Computed values

According to r2SCAN+D4, (C4H8S2)(Br2) [P-1, No. 2] has an average volume per atom of 13.1 Å3/atom.